DFT results

Ta2RhAu in P4/mmm
functional: DFT-r2SCAN
E<sub>f</sub>: -0.27 eV atom⁻¹

Al<sub>3</sub>O<sub>3</sub>N in R-3m, magnesium-for-aluminum substitution (Mg<sub>Al</sub>), crystallographic site 3a located at 0, 0, 0
functional: r²SCAN with HSE06 band edges
remark: further charges may be stable
PL FWHM (300 K, electron capture, initial charge 0): 0.79 eV

SrAs2O6 in P63/mcm, (10-10) surface, ending in 2 O over As, from the bulk band edges
functional: DFT-r2SCAN
surface electron affinity (EA): 4.71 eV

BaLaCl<sub>5</sub> in C2/c
functional: r²SCAN with spin–orbit coupling
valence-band spin-splitting energy: 0.00 meV
k-linear spin-splitting coefficient of the valence band: 0.00 eV Å
conduction-band spin splitting: 0.00 meV
SOC-induced spin-splitting parameter α (conduction band): 0.00 eV Å

FePd<sub>5</sub>Pt<sub>6</sub> in Immm
functional: DFT-r2SCAN
Fermi-level density of states: 0.98 per eV per atom

Mg<sub>2</sub>TiIr<sub>5</sub>B<sub>2</sub> in P4/mbm, (100) facet, outermost layer Mg, subsurface Ir and, on the other side, outermost layer B, subsurface Ir
functional: DFT-r2SCAN
average surface formation energy: 2.36 J m-2
mean direction-averaged surface stress (tensile positive): 1.3 N/m

Sr<sub>2</sub>NiReO<sub>6</sub> in I4/m
functional: r²SCAN+U
Im ε<sub>inter</sub> at ħω = 0.5 eV: 1.6
Im ε<sub>inter</sub> at ħω = 0.75 eV: 0.32
Im ε<sub>inter</sub> at ħω = 1 eV: 0.05
Im ε<sub>inter</sub> at ħω = 1.25 eV: 0.00
Im ε<sub>inter</sub> at ħω = 1.5 eV: 0.00
Im ε<sub>inter</sub> at ħω = 2 eV: 0.01

ScZrIr<sub>6</sub> in P4/mmm
functional: DFT-r2SCAN
⟨q<sub>Bader</sub>⟩(Sc): 1.64 e
⟨q<sub>Bader</sub>⟩(Zr): 1.85 e
⟨q<sub>Bader</sub>⟩(Ir): -0.58 e